## scandium arsenide (P63/mmc, #194)
r²SCAN results
theoretical density: 4.71 g/cc
energy relative to competing phases: 83 meV atom⁻¹
cohesive energy: 4.96 eV/atom
D(E_F): 0.12 per eV per atom
lab value: ScAs (Fm-3m): cohesive energy 945 kJ/mol, or 4.9 eV per atom (heats of formation)